Simulation summary

formula  space group  case  theory  remark  result
K2PbTe2  Cmc21  (130) surface  RPBE  relaxed again to a c axis 26% longer than its try's  DFT (RPBE) adsorption energy for H* 1.21 eV
γ-MoC (10-10) surface  P-6m2  -  RPBE  -  DFT (RPBE) adsorption energy for H* -1.27 eV
Pt9Co4Fe2Sc (114) surface  P4/mmm  -  RPBE  -  DFT (RPBE) adsorption energy for H* -0.48 eV; ΔE_OH* (RPBE) -0.39 eV; relative adsorption energy Ead(H) − Ead(OH) at the RPBE level -0.10 eV